* rhombohedral FrRb2Ag3P2 (R-3m, no. 166): r²SCAN+rVV10 energy above hull 0.0 meV/atom, density 5.60 g/cm³, formation energy with spin-orbit coupling -0.396 eV/atom